Computed values

compound  space group  theory  computed bandgap [eV]
monoclinic CrMnSiV2  Cm  HSE06  0.00